- melt-quenched amorphous silicon boron oxynitride (B/(Si+B) = 0.3, N/(N+O) = 0.43): r2SCAN+rVV10 (remark: a learned potential made the glass) electronic dielectric constant 2.91, static dielectric constant 5.52
- Cs$_3$SrSn$_2$Br$_9$ (P-3m1, no. 164): r2SCAN+rVV10 band centre from the valence band top (filled shells, Br 4p) -2.87 eV
- KAg$_2$AsSe$_4$ (I-42m, no. 121): G0W0@r2SCAN calculated band gap by G0W0 0.84 eV
- LaNi$_5$Ge$_3$ (Cmcm, no. 63), H interstitial: r2SCAN binding energy of one added H atom 0.09 eV, volume that one added H atom takes up 2.5 Å³, change of the cell's net moment with one H atom added 0.00 μB